Formula, Symmetry, Functional, Occupied Te 5p band center relative to the Fermi level [eV]
EuSrTe2, R-3m, r2SCAN+rVV10, -3.12